Computed values

According to HSE06 with spin-orbit coupling where it matters, averaged at 300 K, over all directions, Sr3PbO4 (space group Pm-3m) has a direction-averaged hole mass from HSE06 of 0.15 m₀.